First-principles data

Within r2SCAN with spin–orbit coupling, n-type carriers in Mg2Te3O8 in #15 is found to have a Seebeck coefficient at 900 K (doping 1e+18 per cm³) of -769 μV/K, a Seebeck coefficient at 900 K (doping 1e+19 per cm³) of -571 μV/K, a Seebeck coefficient at 900 K (doping 1e+20 per cm³) of -372 μV/K and a Seebeck coefficient at 900 K (doping 1e+21 per cm³) of -174 μV/K.
Within r²SCAN, a small electron polaron in NaLaGa4S8 in #70 (remark: no self-trapped carrier was found) is found to have a trapping energy of 0.00 eV.
Within r²SCAN, magnesium heptaboride in #74 (at T = 600 K) is found to have a cubic forces at classical thermal displacements percent of harmonic of 17, a four phonon percent of heat carrying phonons scattering of 16 and a tunnelling percent of conductivity of 19.
Within HISS+SOC, the (001) surface of PdAgF4 in P21/c (5.6 Å film) (remark: doubtful: a missing or small moment may come from starting with too little spin, or none) is found to have a calculated band gap of 0.00 eV.
Within r²SCAN, Pd6GeAs2 in P-62m is found to have a wavelength (dip in reflectance) of 720 nm and a reflectance (dip in reflectance) of 54 %.
Within r2SCAN+rVV10, rhombohedral cadmium chloride (0001)/orthorhombic magnesium dititanate (001) is found to have a work of separation of 0.25 J/m², a shortest distance across of 2.89 Å and an interface dipole of -0.26 eV.
Within SCAN+rVV10, CaLiAs in #187 is found to have a volume of 21.3 Å³ per atom.
Within r2SCAN+rVV10, Bi3Se4Br in C2/m (at 600 K) is found to have a median speed (heat carriers along the worst direction) of 1.0 km/s and a median lifetime (heat carriers along the worst direction) of 11 ps.
Ba3Al10TiO20 in #12 (at T = 300 K) was studied in r²SCAN, where its frequency below which heat is carried in 100 nm grains (50%) equals 91 cm-1 and its frequency below which heat is carried in 100 nm grains (90%) equals 387 cm-1.
Positive charge carriers (holes) in Ba3PdAl10O20 in #12 was studied in HSE06 with spin–orbit coupling, where its Seebeck coefficient at 300 K (doping 1e+18 per cm³) equals 684 μV/K, its Seebeck coefficient at 300 K (doping 1e+19 per cm³) equals 486 μV/K, its Seebeck coefficient at 300 K (doping 1e+20 per cm³) equals 286 μV/K and its Seebeck coefficient at 300 K (doping 1e+21 per cm³) equals 73 μV/K.
Within r²SCAN, fcc praseodymium is found to have a states at the Fermi level per eV per atom of its element (Pr 5d) of 1.27.
Y2Ag2Sn in #127 was studied in r²SCAN, where its reflectance (450 nm) equals 54 %, its reflectance (550 nm) equals 54 %, its reflectance (633 nm) equals 53 % and its reflectance (650 nm) equals 52 %.